At the r²SCAN shifted to the HSE06 gap level, Sr3DyRhO6 (R-3c, rhombohedral) (remark: 4f levels left out) shows a lowest photon energy with direct absorption coefficient α_dir ≥ 1 μm⁻¹ of 4.18 eV, a calculated absorption onset relative to the band gap of 0.12 eV, a lowest photon energy with direct absorption coefficient α_dir ≥ 10 μm⁻¹ of 4.40 eV, an absorption coefficient at 589 nm from direct transitions of 0.00 per μm and a limiting efficiency of a 0.5-micrometre-thick solar cell based on the direct absorption spectrum of 0.0 %.
At the r²SCAN level, Na2CuP2O7 (C2/c) shows an elastic stiffness constant C11 of 93.5 GPa, an elastic stiffness constant C12 of 31.8 GPa, an elastic stiffness constant C13 of 28.5 GPa, an elastic stiffness constant C22 of 71.8 GPa, an elastic stiffness constant C23 of 32.6 GPa and an elastic stiffness constant C33 of 102 GPa.
At the r²SCAN and r²SCAN+rVV10 level, defect chalcopyrite HgIn2Se4 (remark: signs depend on the cell's orientation) shows an electro-optic coefficient r41 of -6.59 pm/V, an electro-optic coefficient r63 of -5.23 pm/V, an electro-optic coefficient r51 of 0.75 pm/V and an electro-optic coefficient r13 of 0.60 pm/V.
According to HSE, interstitial Pt in amorphous TiO2 (remark: this method missed its lab check; a learned potential made the glass; often inside a band) has a 1σ site-to-site variation in the vertical trap level above EV, charge state change +3 to +4 of 0.35 eV.